DFT results

Tl₂CuRhCl₆ [I4/m] was studied in r2SCAN, where its volume per atom equals 23.0 A^3/atom.
Within r2SCAN, TlCuF₃ [P4/mmm] is found to have a volume per atom of 13.8 A^3/atom.